First-principles data

Ca4Rh2CuZn [P-6m2] | r2SCAN+rVV10 | free-carrier plasma frequency: 3.37 eV | r.m.s. Fermi speed: 4.21 ×10⁵ m/s | ρλ: 21.2 ×10⁻¹⁶ Ω m² | smallest intraband plasma frequency: 3.19 eV | maximum plasma frequency: 3.71 eV | resistivity–mean free path product along the best axis: 19.2 ×10⁻¹⁶ Ω m²
Sr5Ag2Ga [I4/mcm] | r²SCAN | free-carrier plasma frequency: 2.23 eV | r.m.s. Fermi speed: 3.23 ×10⁵ m/s | ρλ: 34.1 ×10⁻¹⁶ Ω m² | smallest intraband plasma frequency: 2.19 eV | maximum plasma frequency: 2.25 eV | resistivity–mean free path product along the best axis: 33.0 ×10⁻¹⁶ Ω m²